Simulation summary

CuV2O6 (C2/c) / r²SCAN / volume of the conventional unit cell 469.4 Å³ / number of atoms in the cell 36
tetragonal CaNiRuGe2 (I-4m2) / GGA-PBEsol / cell volume (10 atoms) 168.0 Å³